| Formula | Space group | Theory | Result |
|---|---|---|---|
| tetragonal CaBr₂F₈ | #97 | r²SCAN+rVV10 | modulus of rigidity (G) 16 GPa; E-modulus 42 GPa |
| orthorhombic GeO | #19 | DFT (r2SCAN) | modulus of rigidity (G) 19.0 GPa; E-modulus 47.2 GPa; Poisson's ratio ν 0.24; mass density 4.77 g/cm^3; K 27.5 GPa; universal anisotropy 1.8 |
| cubic Ti₃InO | #221 | DFT (r2SCAN) | modulus of rigidity (G) 83 GPa; E-modulus 207 GPa |
| rhombohedral Ca₄N₂HBr | #166 | DFT (r2SCAN) | modulus of rigidity (G) 40.4 GPa; E-modulus 98.2 GPa; Poisson's ratio ν 0.22; mass density 3.08 g/cm^3; K 56.0 GPa; universal anisotropy 0.31 |